| formula | symmetry | functional | CV at 50 K [J/(mol K)] | CV at 100 K [J/(mol K)] | CV at 200 K [J/(mol K)] | CV at 298 K [J/(mol K)] | CV at 600 K [J/(mol K)] | CV at 1000 K [J/(mol K)] |
|---|---|---|---|---|---|---|---|---|
| trigonal AgF6RhZn | P-31c, #163 | DFT-r2SCAN | 48.6 | 100.8 | 163.8 | 190.8 | 215.1 | 220.5 |
| pseudo-hollandite Cr5RbSe8 | - | DFT-r2SCAN | 99 | 218 | 305 | 328 | 343 | 347 |
| monoclinic CaSe6Sr5 | C2/m, #12 | r²SCAN+rVV10 | 120 | 228 | 278 | 289 | 296 | 299 |
| CrVO4-type InO4V | - | DFT-r2SCAN | 17.4 | 46.8 | 88.2 | 109.8 | 135.6 | 144.0 |
| trigonal CoO6TeZn | P-31c, #163 | r²SCAN+U | 19.8 | 57.6 | 121.5 | 162.0 | 204.3 | 216.9 |
| Ta4Rh5Sb5 | I-4 | DFT-r2SCAN | 95 | 225 | 309 | 330 | 344 | 347 |
| α-O6SrTa2 | - | DFT-r2SCAN | 28.8 | 74.7 | 138.6 | 171.9 | 207.9 | 217.8 |
| trigonal As2Cs2O6Sn | P-3m1, #164 | DFT-r2SCAN | 63 | 120 | 186 | 221 | 257 | 268 |
| orthorhombic Eu2LiO4Sm | Pnma, #62 | DFT-r2SCAN | 39.2 | 85.6 | 144.0 | 168.8 | 190.4 | 196.0 |
| monoclinic FrH5K4 | C2/m, #12 | r²SCAN+rVV10 | 78 | 113 | 157 | 190 | 230 | 242 |
| ZnInAlTeSe3 | P1 | r²SCAN+rVV10 | 63.7 | 115.5 | 152.6 | 163.8 | 171.5 | 173.6 |
| trigonal AsOSrZn | P-3m1, #164 | DFT-r2SCAN | 23.6 | 54.8 | 82.0 | 90.8 | 97.2 | 98.8 |
| orthorhombic Lu5O12Y3 | I212121, #24 | DFT-r2SCAN | 66 | 170 | 328 | 402 | 470 | 488 |
| monoclinic O8P2W | C2/m, #12 | r²SCAN+rVV10 | 26 | 70 | 134 | 174 | 233 | 257 |
| triclinic AlO6ScV2 | P1, #1 | r²SCAN+U | 10 | 49 | 134 | 181 | 229 | 242 |
| LaNi2B2C | I4/mmm | DFT-r2SCAN | 20.4 | 55.2 | 96.0 | 115.8 | 137.4 | 144.6 |